Simulation summary

At the r2SCAN level, La2Mg3N4 (P21/c) shows a unit cell volume of 560.9 Å³ and a number of formula units Z of 4.
According to r²SCAN+rVV10, InTlSeS (R3m, #160) has a unit cell volume (hexagonal axes) of 302.6 Å³, a number of formula units Z of 3 and a volume per atom of 25.22 Å³.
At the CHGNet 0.3.0 (machine-learned potential) level, Al3PAs2 (Imm2) shows a unit cell volume (Z = 2) of 269.6 Å³.
At the PBEsol level, B3AlP3As (Pmm2, #25) shows a unit cell volume of 111.7 Å³, a number of atoms in the cell of 8 and a volume per atom of 13.97 Å³.
At the r²SCAN+rVV10 level, In2SeS2 (I4_1md, #109) shows a unit cell volume of 603.2 Å³ and a number of atoms in the cell of 20.
According to r²SCAN+rVV10, lanthanum indium selenide (La5In2Se2) (Cmce, #64) has a unit cell volume of 1081 Å³ and a number of formula units Z of 4.
At the r2SCAN level, lithium beryllium tin germanide (Li4Be2SnGe) (P-4m2, #115) shows a unit cell volume of 107.6 Å³ and a number of atoms in the cell of 8.
At the r²SCAN+rVV10 level, sulvanite VCu3S4 shows a unit cell volume of 152.0 Å³ and a number of formula units Z of 1.